Simulation summary

DFT-PBE run on BaSc(BO3)(CO3) [R3c] finished: total magnetic moment = 0.00 μB/formula unit
DFT-PBEsol run on Ni3FeS4 [P-43m, cubic] finished: total magnetic moment = 0.44 μB/formula unit